| formula | symmetry | functional | result |
|---|---|---|---|
| orthorhombic Tl<sub>2</sub>BaCeF<sub>8</sub> | Pmmm | r2SCAN | cell volume V (12 atoms) 226.3 Å³ |
| GaAl4P4As | R3m | LDA | cell volume V (hexagonal axes, 30 atoms) 611.8 Å³ |